Crystal	Symmetry	Method	Result
YGe2	P6/mmm	r²SCAN-L	unit cell volume 65.08 Å³; number of formula units Z 1
In4MgS3	P2/c	PET-OMAD-S (machine-learned potential)	unit cell volume (Z = 2) 373.1 Å³